Crystal	Space group	Case	Method	Remark	Result	experimental value
CaPbSn2Cl8	P-1, no. 2	-	r²SCAN+rVV10	-	chlorine 3p occupation number per atom 5.5; occupied Cl 3p band centre relative to the VBM -2.39 eV	-
Al4As2O9	Pbam, no. 55	600 K	r2SCAN	-	frequency at which the normalised accumulated lattice thermal conductivity reaches 50% 81 1/cm; frequency at which the normalised accumulated lattice thermal conductivity reaches 90% 302 1/cm	-
ErIrGe2	Immm, no. 71	iridium-193 Mössbauer spectra	r2SCAN	-	Ir IS vs. Ir metal 0.22 mm/s	-
Ba2CmReO6	Fm-3m, no. 225	-	r2SCAN	-	total magnetization 5 μB per formula unit; net magnetization 0.38 T; degree of spin polarisation at the Fermi energy -100 %	-
NaMgCl3	R-3, no. 148	-	r2SCAN	-	conduction-band density-of-states effective mass 0.39 m0; conduction-band effective DOS at room temperature 6.1e+18 cm⁻³; energy separation between the two lowest conduction bands 1.86 eV; effective mass of holes 6.2 m0; DOS effective mass m*_DOS (holes) 16 m0; effective density of states in the valence band at room temperature 1.6e+21 cm⁻³	-
La5Sb3Br	P63/mcm, no. 193	-	r²SCAN+rVV10	-	mean atoms-in-molecules (AIM) basin volume for La 25.3 Å^3; mean atoms-in-molecules (AIM) basin volume for Sb 39.4 Å^3; mean atoms-in-molecules (AIM) basin volume for Br 26.9 Å^3	-
Tl2Ti2O5	C2/m, no. 12	-	r2SCAN	-	hole effective mass along the c axis 1.0 m0; hole effective mass along the b axis 2.3 m0; effective mass of holes normal to the (100) plane 4.8 m0	-
Ca3Co(SeO3)4	I41/a, no. 88	-	r²SCAN+U shifted to the HSE06 gap	-	refractive index perpendicular to the c axis at 589 nm 1.77; refractive index along the c axis at 589 nm 1.76	-
Fe2Ir	C2/m	-	r2SCAN	-	lattice constant a 9.365 Å; unit-cell edge length b 2.888 Å; unit-cell edge length c 6.033 Å; ρ_calc 13.07 g/cc; average nearest-neighbour interatomic distance 2.520 Å; angle between the a and c axes of the conventional cell 108.8 deg	-
Co65Fe22Nb13 glass	-	-	r2SCAN	a learned potential made the glass; some cells are partly ordered	density d 8.63 g/cc	-
monoclinic HfO2	P21/c	Ba on Hf's site next to interstitial H	PBE0	the host may rearrange around Ba_Hf–H_i(+1)	(+1/-1) defect level above the top of the valence band 1.77 eV	-
Ca2NiAl3	R-3m, no. 166	-	r2SCAN	-	volume per atom 19.4 Å3/atom	-
Hf2RhAs	P21/m, no. 11	-	r2SCAN	-	mean imaginary part of the interband dielectric function from 800 to 2500 nm 27	-
B7N4P3	I-4m2	+3% uniaxial strain along [100], other dimensions held	PBEsol	doubtful	harmonic mean of the directional hole effective masses 0.292 m0	-
amorphous La2Si2O7	-	interstitial C	HSE06	this method failed its lab check; a learned potential made the glass	σ[ε(-3/-4)] over sites, level referenced to the VBM 0.32 eV; σ[ε(+4/+2)] over sites, level referenced to the VBM 0.95 eV; σ[ε(+2/0)] over sites, level referenced to the VBM 0.52 eV; σ[ε(+1/-1)] over sites, level referenced to the VBM 0.41 eV; σ[ε(0/-2)] over sites, level referenced to the VBM 0.59 eV; σ[ε(-1/-3)] over sites, level referenced to the VBM 0.53 eV	-
CsGaH4	F-43m	-	r²SCAN+D4	-	static dielectric constant κ 5.0	-
Zn4BeS5	I-4m2	-	r2SCAN	-	pressure coefficient of the highest-frequency mode 6.4 cm-1/GPa; Grüneisen constant of the highest-frequency vibration 0.93; smallest Gruneisen parameter of phonon modes at 50 cm-1 and above -0.7; bulk modulus 82 GPa	-
stannite Cu2CdGeSe4	I-42m	-	r2SCAN	-	frequency of the lowest Γ-point optical mode (negative values denote imaginary frequencies) 46.85 1/cm; κ_l,avg (300 K) 4.336 W/m·K; phonon thermal conductivity κ_ph in the plane normal to c at room temperature 4.519 W/m·K; c-axis component of the lattice thermal conductivity tensor at room temperature 3.970 W/m·K; lattice thermal conductivity (κ_xx + κ_yy + κ_zz)/3 at room temperature with one isotope per element 4.382 W/m·K	-
BaAu2Al	Pnma	-	r2SCAN	-	Im ε_inter at ħω = 0.5 eV 63; Im ε_inter at ħω = 0.75 eV 46; Im ε_inter at ħω = 1 eV 38; Im ε_inter at ħω = 1.25 eV 27; Im ε_inter at ħω = 1.5 eV 21; Im ε_inter at ħω = 2 eV 14	-
K2HfF6	C2/c, no. 15	-	r²SCAN shifted to the HSE06 gap	-	long-wavelength refractive index 1.49; optical dielectric constant 2.22; refractive index n (λ = 589 nm) 1.50; double refraction at long wavelengths 0.025; birefringence (λ = 589 nm) 0.026; ν_d 100	refractive index 1.449 (monoclinic, single crystal, least principal value)
Ca3Ag2Ga4	C2/m, no. 12	-	r2SCAN	-	unscreened Drude plasma frequency ħω_p 3.75 eV; smallest principal Drude plasma energy ħω_p 2.79 eV; lowest-energy plasmon 12.39 eV; plasmonic FOM (−Re ε/Im ε) at 633 nm 0.41; solar absorptivity of the opaque material 39 %; visible light transmittance of a 10 nm film 22 %	-
pyrite-type MnTe2	Pa-3	-	revTPSS	-	calculated band gap 0.00 eV	-
Nb6Mo5Rh	C2/m, no. 12	-	r²SCAN+SOC	-	N(E) within ~0.4 eV of E_F 0.565 states/eV per atom	-
La4Ag6CuNi	Fmm2	-	HSE06	doubtful: it includes the strain energy of another functional's geometry	mixing enthalpy with respect to Pmm2 La2Ag3Cu and Pmm2 La2Ag3Ni 1.169 meV atom⁻¹	-